First-principles data

According to PBEsol, NaLi2Rh3Se6 in R-3 has a heat of formation of -0.7 eV/atom.